Calculated properties

r2SCAN meta-GGA predicts that orthorhombic Sr3AgF7 (Cmcm, #63) (remark: without LO-TO splitting) has a highest Γ-point phonon frequency of 374 1/cm.
As measured, Sb (R-3m) has a shear modulus of 20.7 GPa (A7), a Young's modulus of 77.47 GPa, a Poisson's ratio of 0.33 (rhombohedral, polycrystal, derived from measured elastic moduli), a C11 of 101.3 GPa (single crystal, 295 K), a C12 of 31.4 GPa (trigonal, single crystal, 298 K) and a C13 of 26.1 GPa (trigonal, single crystal, 293 K). optB86b-vdW gives rhombohedral Sb (R-3m, #166) a shear modulus (isotropic average) of 27.5 GPa, a polycrystalline elastic modulus E of 67.0 GPa, a polycrystalline Poisson's ratio ν of 0.218, a C11 of 96.4 GPa, a C12 of 23.0 GPa and a C13 of 23.7 GPa.
r2SCAN meta-GGA predicts that hexagonal Hf4SeS (P-6m2, #187) has a calculated bandgap of 0.00 eV.
rVV10 gives rhombohedral GeSb2Te4 (R3m, #160) (uniaxial strain ε = +3% along [11-20]) a strain averaged over the two transverse directions of -0.847 %.
r2SCAN+rVV10 predicts that a neutral Mo vacancy in 2H-MoTe2 (P63/mmc) (Mo-rich) has a formation energy of 3.84 eV.
r2SCAN+rVV10 predicts that hexagonal ZnSi2CN2 (P6_3mc, #186) has a bulk modulus K of 216 GPa.
r2SCAN meta-GGA gives the hexagonal SnTaS2 (10-11) surface (P6_3/mmc, #194) (top layer half a layer of S, then Sn) a work function φ of 4.73 eV.
r2SCAN meta-GGA predicts that K4TeSe (P4/mmm) has a volume of 41.6 A^3/atom.
r2SCAN meta-GGA predicts that RbKTeO4 (Ama2) has a magnitude of the K quadrupole coupling constant of 1.36 MHz, a highest K NQR frequency of 0.775 MHz, an electric field gradient Vzz at Te of 1.69 ×10²¹ V/m² and an asymmetry parameter of the electric field gradient at Te of 0.12.
r2SCAN + SOC predicts that orthorhombic Tl2SnO3 (Pnma, #62) has an a-axis electrical conductivity per relaxation time σ/τ of the undoped material at 900 K of 0.0012 ×10¹⁸ per Ω m s, a conductivity-to-relaxation-time ratio (undoped, b direction, 900 K) of 0.0032 ×10¹⁸ per Ω m s and an undoped conductivity σ along lattice vector c divided by scattering time τ at 900 K of 0.0011 ×10¹⁸ per Ω m s.
r2SCAN shifted to the HSE06 gap + SOC gives monoclinic Y2Ag3BiSe6 (C2/m, #12) a calculated offset of the absorption onset above the band gap of 0.37 eV, a direct-transition absorption onset at α = 10 × 10⁴ cm⁻¹ of 1.86 eV, a direct contribution to the absorption coefficient at 589 nm of 27 per μm and a theoretical maximum power conversion efficiency of a 0.5 μm thick solar cell from direct absorption of 22.0 %.
r2SCAN meta-GGA predicts that orthorhombic TiV4Ga (Cmmm, #65) has a second-order elastic constant C11 of 227 GPa, a second-order elastic constant C12 of 95.5 GPa, a second-order elastic constant C13 of 49.1 GPa, a second-order elastic constant C22 of 214 GPa, a second-order elastic constant C23 of 98.5 GPa and a second-order elastic constant C33 of 209 GPa.
derived from Eliashberg theory (on r2SCAN's linear response, with PBEsol's spin-orbit correction) gives rhombohedral SnSb3 (R-3m, #166) a depairing current density Jd of the defect-free crystal of 0.77 MA/cm².
r2SCAN+rVV10 gives tetragonal Bi15Po2O16Cl15 (P4mm, #99) a calculated bandgap of 1.42 eV.
r2SCAN meta-GGA gives orthorhombic Ca5P9 (Fdd2, #43) a calculated bandgap of 0.00 eV.
r2SCAN meta-GGA gives orthorhombic CuS3Br (Pmna, #53) an electron effective mass along the c axis of 0.61 m_0, an electron effective mass along a of 0.97 m_0 and an electron effective mass me* along the b direction of 1.4 m_0.